Simulation summary

formula; symmetry; method; remark; result
MgSO4; Cmcm; r2SCAN; -; "volume of the unit cell (24 atoms) 261.7 Å³; volume per atom 10.90 Å³"
copper indium gallium selenide (Cu2InGaSe4); I-42m; r2SCAN; -; "unit cell volume 370.0 Å³; number of formula units Z 2; volume per atom 23.13 Å³"
NaBiZr2O6; P4mm; r2SCAN; -; "cell volume 144.0 Å³; number of formula units Z 1; volume per atom 14.40 Å³"
LaSF; P-6m2; r2SCAN; -; "unit-cell volume 59.76 Å³; number of formula units Z 1"
C6H8N2O4; P21/c; HSE06+D3(BJ); -; unit cell volume (Z = 2) 409.5 Å³
RuIr2Cu intermetallic; P4/mmm; r2SCAN; -; conventional cell volume (4 atoms) 53.72 Å³
ordered Ta0.5Nb0.5Si; R-3m; r2SCAN; -; "cell volume V (hexagonal axes) 203.0 Å³; number of atoms in the cell 12; volume per atom 16.92 Å³"
sodium bismuth disulfide; I41/amd; PBE+D3(BJ); -; conventional cell volume (16 atoms) 370.3 Å³
LaNiAl intermetallic; C2/m; HSEsol; -; unit cell volume (12 atoms) 242.7 Å³
LaSc2F3At6; Cm; HSE06+D3(BJ); -; "cell volume V 654.7 Å³; number of formula units Z 2"
lithium selenoindate; I4/mcm; CHGNet 0.3.0 (machine-learned potential); -; "unit cell volume 376.7 Å³; number of formula units Z 4"
potassium zirconium sulfide (KZrS2); R-3m; OFR2; -; "volume of the conventional unit cell (hexagonal axes) 262.8 Å³; number of formula units Z 3; volume per atom 21.90 Å³"
lanthanum sesquioxide; Pnma; PBEsol; -; "volume of the conventional unit cell 307.8 Å³; number of formula units Z 4"
silver nickel oxide (Ag2NiO2); C2/m; r2SCAN; -; "unit-cell volume 119.4 Å³; number of atoms in the cell 10"
rubidium tantalum chloride (RbTaCl6); C2/m; PBEsol; doubtful: it relaxed to a cell whose proportions differ from the given one's by over 8%; volume of the unit cell (Z = 2) 453.5 Å³
ordered Bi3Te3.5S0.5; Cm; rev-vdW-DF2; -; "unit cell volume (28 atoms) 941.5 Å³; volume per atom 33.62 Å³"
La2S3; P-3m1; PBEsol; -; "unit cell volume (5 atoms) 127.9 Å³; volume per atom 25.59 Å³"
indium gallium aluminum nitride (InGa3Al2N6); C2; r2SCAN; -; "cell volume V 279.7 Å³; number of atoms in the cell 24"
manganese ruthenium antimonide (MnRu2Sb); R-3m; CHGNet 0.3.0 (machine-learned potential); -; "unit-cell volume (hexagonal axes) 181.4 Å³; number of atoms in the cell 12; volume per atom 15.12 Å³"
Ba2BiSbO6; Fm-3m; SevenNet-0 (machine-learned potential); -; volume of the conventional unit cell (40 atoms) 652.2 Å³
PtAg3 intermetallic; P4/mmm; SCAN+rVV10; -; "unit-cell volume (Z = 1) 64.67 Å³; volume per atom 16.17 Å³"
HfSiC2; P-4m2; PBEsol; -; cell volume (Z = 1) 51.77 Å³
WRu2Al; Fm-3m; PBEsol; -; unit-cell volume (Z = 4) 223.8 Å³
Cd3Zn5S8; P3m1; Stillinger-Weber (force field); -; "conventional cell volume 344.7 Å³; number of formula units Z 1"
Ca2CdO3; P-3m1; MACE-MPA-0 (machine-learned potential); -; "unit cell volume 83.42 Å³; number of formula units Z 1"
Sr6TiMnSn2O14; Amm2; PET-OMat-S (machine-learned potential); -; "unit cell volume 664.9 Å³; number of atoms in the cell 48"
ordered K0.5Rb0.5F2; Cmmm; r2SCAN+D3(BJ)-ATM; -; "unit-cell volume (12 atoms) 208.0 Å³; volume per atom 17.33 Å³"
Y3B2; Immm; r2SCAN; -; "unit-cell volume 214.7 Å³; number of formula units Z 2"
CaBiSe2Br; C2/m; PET-OMat-S+D3(BJ) (machine-learned potential); -; "unit cell volume 585.9 Å³; number of atoms in the cell 20; volume per atom 29.30 Å³"
lead bismuth niobium oxide (Pb2BiNbO6); Pmm2; MACE-MPA-0 (machine-learned potential); -; "unit-cell volume 179.8 Å³; number of atoms in the cell 10"
SnPb intermetallic; I-4m2; r2SCAN; -; volume of the unit cell (Z = 2) 120.2 Å³
YSc2AlN4; R3m; PBE; -; unit cell volume (hexagonal axes, Z = 3) 276.7 Å³